Within r2SCAN+rVV10 with HSE06 band edges, a phosphorus vacancy (V_P) in CuP2Se [Pbca] (8c site at fractional coordinates (0.2, 0.52, 1.0), growth optimized for forming this defect) (remark: further charges may be stable) is found to have a formation energy with Fermi level at valence band top (charge -1) of 2.42 eV, a formation energy with Fermi level at valence band top (charge -2) of 3.61 eV and a formation energy with Fermi level at valence band top (charge -3) of 5.09 eV. Within r2SCAN with HSE06 band edges, tantalum on the lithium site (Ta_Li) in LiNbO3-type lithium metatantalate (at the allowed chemical potentials that minimize its formation energy) (remark: further charges may be stable) is found to have a formation energy with Fermi level at valence band top (charge +4) of -15.29 eV, a formation energy with Fermi level at valence band top (charge +3) of -10.96 eV and a formation energy with Fermi level at valence band top (charge +2) of -6.63 eV. Within r2SCAN with HSE06 band edges, platinum on the tin site (Pt_Sn) in SnPtCa2O6 [P21/c] (at the allowed chemical potentials that minimize its formation energy) is found to have a formation energy with Fermi level at valence band top (charge +1) of 0.13 eV, a formation energy with Fermi level at valence band top (charge 0) of 0.24 eV, a formation energy with Fermi level at valence band top (charge -1) of 2.61 eV and a formation energy with Fermi level at valence band top (charge -2) of 5.32 eV. Cd vacancy in CdZn3Te4 [P-43m] (in the growth that favours it most) was studied in r2SCAN+rVV10 with HSE06 band edges, where its formation energy with Fermi level at valence band top (charge +4) equals 2.79 eV, its formation energy with Fermi level at valence band top (charge +3) equals 2.27 eV, its formation energy with Fermi level at valence band top (charge +2) equals 2.05 eV, its formation energy with Fermi level at valence band top (charge +1) equals 2.17 eV, its formation energy with Fermi level at valence band top (charge 0) equals 1.87 eV and its formation energy with Fermi level at valence band top (charge -1) equals 1.94 eV. Within r2SCAN with HSE06 band edges, sulfur incorporated on the oxygen sublattice (S_O) in tetragonal rutile stannic oxide (at the allowed chemical potentials that minimize its formation energy) (remark: further charges may be stable) is found to have a formation energy with Fermi level at valence band top (charge +2) of 0.43 eV, a formation energy with Fermi level at valence band top (charge +1) of 1.27 eV and a formation energy with Fermi level at valence band top (charge 0) of 2.43 eV. Cl on O's site in Bi14O16(SeO4)5 [C2] (site 4c at 0.23 0.22 0.31, in equilibrium with the phases into which the crystal would decompose) was studied in r2SCAN with HSE06 band edges (remark: further charges may be stable), where its formation energy with Fermi level at valence band top (charge +1) equals -0.09 eV and its formation energy with Fermi level at valence band top (charge -1) equals 3.43 eV. Interstitial H in Zn2TiO4 [P4322] (in the growth that favours it most) was studied in r2SCAN with HSE06 band edges, where its formation energy with Fermi level at valence band top (charge +1) equals -1.62 eV, its formation energy with Fermi level at valence band top (charge 0) equals 1.96 eV and its formation energy with Fermi level at valence band top (charge -1) equals 6.08 eV. Within r2SCAN+rVV10 with HSE06 band edges, magnesium incorporated on the indium sublattice (Mg_In) in ordered In0.875Ga0.125P [F-43m] (24g position, fractional coordinates 0.0, 0.25, 0.25, growth environment where the defect forms most readily) is found to have a formation energy with Fermi level at valence band top (charge 0) of 1.18 eV and a formation energy with Fermi level at valence band top (charge -1) of 1.23 eV. Aluminum incorporated on the zinc sublattice (Al_Zn) in VZnAgO4 [I-4] (host decomposition products as atomic reservoirs) was studied in r2SCAN with HSE06 band edges (remark: further charges may be stable), where its formation energy with Fermi level at valence band top (charge +1) equals -0.96 eV. Within r2SCAN with HSE06 band edges, Mg on Sc's site in Sr2ScGaO5 [Ima2] (in the growth that favours it most) (remark: further charges may be stable) is found to have a formation energy with Fermi level at valence band top (charge +1) of 1.06 eV and a formation energy with Fermi level at valence band top (charge -1) of 1.90 eV. Yttrium incorporated on the samarium sublattice (Y_Sm) in samarium(III) iodate [P21/c] (host decomposition products as atomic reservoirs) was studied in r2SCAN with HSE06 band edges (remark: further charges may be stable), where its formation energy with Fermi level at valence band top (charge 0) equals 0.05 eV. A sulfur vacancy (V_S) in CuBi2KS4 [Cmc21] (Wyck. 4a, frac. coords. 0 0.43 0.01, most defect-favoring growth limit) was studied in r2SCAN with HSE06 band edges (remark: further charges may be stable), where its formation energy with Fermi level at valence band top (charge +2) equals -0.53 eV, its formation energy with Fermi level at valence band top (charge +1) equals 0.64 eV, its formation energy with Fermi level at valence band top (charge 0) equals 1.66 eV, its formation energy with Fermi level at valence band top (charge -1) equals 3.26 eV and its formation energy with Fermi level at valence band top (charge -2) equals 4.95 eV. Within r2SCAN+rVV10 with HSE06 band edges, fluorine incorporated on the selenium sublattice (F_Se) in silicon(IV) selenide [I-42d] (at the allowed chemical potentials that minimize its formation energy) is found to have a formation energy with Fermi level at valence band top (charge +1) of 0.27 eV, a formation energy with Fermi level at valence band top (charge 0) of 1.65 eV and a formation energy with Fermi level at valence band top (charge -1) of 3.60 eV. Cobalt incorporated on the tellurium sublattice (Co_Te) in BaTeS3 [Pnma] (at the allowed chemical potentials that minimize its formation energy) was studied in r2SCAN+rVV10 with HSE06 band edges, where its formation energy with Fermi level at valence band top (charge +3) equals 0.14 eV, its formation energy with Fermi level at valence band top (charge +2) equals 0.36 eV, its formation energy with Fermi level at valence band top (charge +1) equals 1.04 eV, its formation energy with Fermi level at valence band top (charge 0) equals 1.83 eV, its formation energy with Fermi level at valence band top (charge -1) equals 3.01 eV and its formation energy with Fermi level at valence band top (charge -2) equals 4.72 eV. Zn vacancy in Cu2ZnSiTeS3 [Cm] (in the growth that favours it most) was studied in r2SCAN with HSE06 band edges, where its formation energy with Fermi level at valence band top (charge 0) equals 1.47 eV, its formation energy with Fermi level at valence band top (charge -1) equals 1.59 eV and its formation energy with Fermi level at valence band top (charge -2) equals 2.12 eV. Within r2SCAN with HSE06 band edges, interstitial H in CaGaO(BO3) [Ccc2] (in the growth that favours it most) is found to have a formation energy with Fermi level at valence band top (charge +1) of -2.24 eV, a formation energy with Fermi level at valence band top (charge 0) of 2.77 eV and a formation energy with Fermi level at valence band top (charge -1) of 6.42 eV. N on O's site in Y2O2Te [I4/mmm] (in the growth that favours it most) was studied in r2SCAN with HSE06 band edges, where its formation energy with Fermi level at valence band top (charge +1) equals 1.38 eV. V on Mg's site in Mg2Si2AsP3 [C2] (in the growth that favours it most) was studied in r2SCAN with HSE06 band edges, where its formation energy with Fermi level at valence band top (charge +2) equals 0.76 eV, its formation energy with Fermi level at valence band top (charge +1) equals 0.49 eV, its formation energy with Fermi level at valence band top (charge 0) equals 1.47 eV and its formation energy with Fermi level at valence band top (charge -1) equals 3.56 eV. Within r2SCAN with HSE06 band edges, Na on Cu's site in NaCuZrS3 [Cmcm] (in the growth that favours it most) is found to have a formation energy with Fermi level at valence band top (charge +2) of 3.08 eV and a formation energy with Fermi level at valence band top (charge 0) of 2.09 eV. Within r2SCAN+rVV10 with HSE06 band edges, a hydrogen interstitial defect (H_i) in In4HgAs4Se [R3m] (at the allowed chemical potentials that minimize its formation energy) is found to have a formation energy with Fermi level at valence band top (charge +1) of 0.90 eV and a formation energy with Fermi level at valence band top (charge 0) of 1.20 eV. Interstitial Zn in LiZn(CO3)(OH) [Pmn21] (in the growth that favours it most) was studied in r2SCAN with HSE06 band edges (remark: further charges may be stable), where its formation energy with Fermi level at valence band top (charge 0) equals 4.36 eV, its formation energy with Fermi level at valence band top (charge -1) equals 9.50 eV and its formation energy with Fermi level at valence band top (charge -2) equals 14.59 eV. Within r2SCAN with HSE06 band edges, fluorine incorporated on the oxygen sublattice (F_O) in PbSb2O6-type calcium metaantimonate (at the allowed chemical potentials that minimize its formation energy) (remark: further charges may be stable) is found to have a formation energy with Fermi level at valence band top (charge +1) of -2.17 eV and a formation energy with Fermi level at valence band top (charge -1) of 6.36 eV. Within r2SCAN+rVV10 with HSE06 band edges, an oxygen vacancy (V_O) in In2MoO10Te2 [P21/c] (Wyck. 4e, frac. coords 0.39 0.58 1.0, defect's lowest-energy growth limit) (remark: further charges may be stable) is found to have a formation energy with Fermi level at valence band top (charge +2) of -2.99 eV and a formation energy with Fermi level at valence band top (charge +1) of -1.04 eV. A lithium vacancy (V_Li) in La5Li5Si4N12 [P-4b2] (8i site at (0.12, 0.29, 0.14), under the growth conditions most favorable for the defect) was studied in r2SCAN with HSE06 band edges (remark: further charges may be stable), where its formation energy with Fermi level at valence band top (charge 0) equals 1.96 eV and its formation energy with Fermi level at valence band top (charge -1) equals 2.52 eV.